Calculated properties

At the PBEsol+DMFT level, Cu₆Co (R3̄, No. 148) shows a coefficient of the T-linear term in the electronic heat capacity of 31.794 mJ/(mol K²).